Simulation summary

crystal; space group; method; result
Ag2ZnSiSe4; #1; MACE-MPA-0+D3(BJ) (machine-learned potential); "unit cell volume (24 atoms) 556.6 Å³; volume per atom 23.19 Å³"
Hf2ZrSe6; #164; rev-vdW-DF2; volume of the unit cell (9 atoms) 228.5 Å³
RbAgCdSe2; #119; GGA-PBEsol; cell volume V (Z = 2) 264.4 Å³
Rb2PdSSe; #44; GGA-PBEsol; "volume of the conventional unit cell 271.1 Å³; number of atoms in the cell 10; volume per atom 27.11 Å³"
TlSe-type TlInS2; #140; PET-OMAD-S (machine-learned potential); "unit cell volume 396.5 Å³; number of formula units Z 4; volume per atom 24.78 Å³"
Sr3Zr3In2N2; #115; PET-OMat-S (machine-learned potential); "cell volume V 229.6 Å³; number of atoms in the cell 10"
CuAu-ordered Ga2SbAs; -; r²SCAN+rVV10; "unit cell volume 101.6 Å³; number of formula units Z 1"
Ag2Cu3; #166; HSEsol; "unit cell volume (hexagonal axes) 208.0 Å³; number of formula units Z 3"
AgInSn; #216; PET-MAD-S 1.6 (machine-learned potential); "volume of the unit cell 311.1 Å³; number of formula units Z 4"
TiCrGa6; #123; MACE-MPA-0 (machine-learned potential); cell volume V (Z = 1) 123.4 Å³
Tl3CePm2S6; C2/m; r²SCAN+rVV10; "volume of the unit cell 660.5 Å³; number of atoms in the cell 24"
Ba2IBr3; #115; rVV10; "volume of the conventional unit cell 243.5 Å³; number of formula units Z 1; volume per atom 40.58 Å³"